Computed values

DFT-r2SCAN gives La$_{2}$CuP$_{2}$O [C2/m] (at 600 K) a median group velocity v$_{g}$ of the heat carriers in the direction of maximum thermal conductivity of 1.9 km s⁻¹ and a median phonon lifetime (heat-carrying modes, κ$_{max}$ direction) of 4.5 ps. r2SCAN+rVV10 gives C$_{15}$H$_{11}$N$_{3}$O$_{4}$S [P2$_{1}$] an average atomic basin volume of carbon from Bader analysis of 10.5 Å³, an average atomic basin volume of hydrogen from Bader analysis of 5.9 Å³, an average atomic basin volume of oxygen from Bader analysis of 17.1 Å³, an average atomic basin volume of nitrogen from Bader analysis of 11.8 Å³ and an average atomic basin volume of sulfur from Bader analysis of 5.5 Å³. DFT-r2SCAN gives τ-boride Hf$_{3}$Ni$_{20}$B$_{6}$ a bulk modulus B$_{0}$ of 243 GPa. DFT-r2SCAN gives CuFe2Se4 [Fd-3m] a σ$_{abs}$/V for a small spherical nanoparticle in water at λ = 400–700 nm of 22 μm²/μm³ and a σ$_{abs}$/V for a small spherical nanoparticle in water at λ = 700–1350 nm of 11 μm²/μm³. DFT-r2SCAN predicts that Y$_{8}$SiSe$_{3}$S$_{3}$ [R$\bar{3}$m] has a V/N of 24 Å3/atom. r2SCAN+rVV10 predicts that C$_{3}$H$_{6}$BrLiN$_{2}$ [P2$_{1}$/c] has a formation energy from the elements of -0.3 eV atom⁻¹. r2SCAN+SOC gives Ti$_{3}$Mn$_{3}$GeSi$_{2}$ [P$\bar{6}$2m] a Ge orbital moment for magnetization along the c axis of 0.002 μB and a Ge orbital moment for magnetization along the a axis of 0.001 μB. PET-OMAD-S (machine-learned potential) gives NaTaN2 [I-42d] a V/N of 16 Å3/atom. DFT-r2SCAN predicts that Ti$_{4}$Zn$_{2}$CN [P$\bar{3}$m1] has a Ti 3d partial density of states at the Fermi level per eV per Ti atom of 0.82, a Zn 3d partial density of states at the Fermi level per eV per Zn atom of 0.020, a C 2p partial density of states at the Fermi level per eV per C atom of 0.070 and a N 2p partial density of states at the Fermi level per eV per N atom of 0.063. r2SCAN+rVV10 predicts that Cs2ZrBr4Cl2 [C2/m] has an electron effective mass of 2.80 m₀. DFT-r2SCAN predicts that HfZr$_{3}$Sb$_{4}$ [R3] has a minimum Hf–Sb interatomic distance of 2.95 Å and a minimum Zr–Sb interatomic distance of 2.95 Å. DFT-r2SCAN gives Sc$_{16}$O$_{15}$ [R$\bar{3}$m] a bulk modulus B$_{0}$ of 181 GPa. DFT-HSE06 gives Li3TeH [Pm-3m] a calculated band gap of 3.6 eV. r2SCAN with HSE06 band edges predicts that O vacancy in forsterite (Mg2SiO4) [Pnma] (site 8d at 0.16 0.53 0.28, in the growth that favours it most) (remark: further charges may be stable) has a formation energy at the VBM for charge state +2 of -4.91 eV, a formation energy at the VBM for charge state +1 of -1.68 eV and a formation energy at the VBM for charge state 0 of 1.60 eV. r2SCAN shifted to the HSE06 gap gives Pr2PuN4 [Pbam] (remark: 4f levels left out) a direct absorption edge (α = 10 μm⁻¹) of 1.91 eV and an ideal PCE at 0.5 μm absorber thickness (direct transitions only) of 24.1 %. r2SCAN+SOC gives Al$_{2}$AsP [I$\bar{4}$2d] an intrinsic carrier conc. (T = 900 K) of 1.5e+15 per cm³.